When tetragonal Zr2TaCN2 (#139) is calculated with PBEsol, quasi-harmonic to first order, at constant pressure, the C_p at 300 K (PBEsol) is 118.2 J/(mol K).
When LaNi5P3 (Cmcm) is calculated with PBEsol, quasi-harmonic to first order, at constant pressure, with the electrons' part, if any, the C_p at 300 K (PBEsol) is 208.8 J/(mol K).
We ran PBEsol, quasi-harmonic to first order, at constant pressure on α-LaC2 and found that its C_p at 300 K (PBEsol) is 60.0 J/(mol K).
We ran PBEsol, quasi-harmonic to first order, at constant pressure, with the electrons' part, if any on hexagonal Zr5Ge3C (#193) and found that its C_p at 300 K (PBEsol) is 208.8 J/(mol K).
We ran PBEsol, quasi-harmonic to first order, at constant pressure, with the electrons' part, if any on tetragonal CuSiP2 (#122) and found that its C_p at 300 K (PBEsol) is 86.8 J/(mol K).
We ran PBEsol, quasi-harmonic to first order, at constant pressure on orthorhombic LaRuGeSi (#63) and found that its C_p at 300 K (PBEsol) is 93.6 J/(mol K).
We ran PBEsol, quasi-harmonic to first order, at constant pressure, with the electrons' part, if any on hexagonal Zr5Pb3As (#193) and found that its C_p at 300 K (PBEsol) is 221.4 J/(mol K).
We ran PBEsol, quasi-harmonic to first order, at constant pressure, with the electrons' part, if any on hexagonal Yb3AuHg2Cd3 (#189) and found that its C_p at 300 K (PBEsol) is 235.8 J/(mol K).